DFT results

We ran RPA, on RPBE's structures on the (001) surface of Hf3Co2Si3 in Cmcm and found that its adsorption energy of CO in the RPA is -1.67 eV.